First-principles data

We ran DFT (r2SCAN) on amorphous Ca22W78 (remark: a learned potential made the glass; the alloy has partly unmixed) and found that its Kubo-Greenwood resistivity at 300 K is 182 μΩ cm.